compound	functional	remark	calculated band gap of the dielectric [eV]
GaN channel with an a-Sm$_{0.9}$Nb$_{0.1}$O$_{1.6}$ dielectric	dielectric-dependent PBE0	a learned potential made the glass; 4f levels left out	5.394